DFT results

## Sr₂CeHfO₆ (space group P2₁/c, No. 14), temperature: 300
HSE results
largest eigenvalue of the HSE06 κl tensor at 300 K: 3.28 W/(m·K)
Tr(κL)/3 of the isotope-pure crystal at 300 K from the phonon Boltzmann equation with HSE06: 3.20 W/(m·K)
four-phonon scattering fraction for heat-carrying phonons at 300 K (BTE, HSE06): 11.9 %
mean free path above which phonons carry half of the heat at 300 K (Boltzmann transport, HSE06): 28.6 nm
lattice contribution to the a-axis thermal conductivity at 300 K (HSE06 + BTE): 3.26 W/(m·K)
BTE-calculated LTC along the b axis at 300 K using HSE06: 3.08 W/(m·K)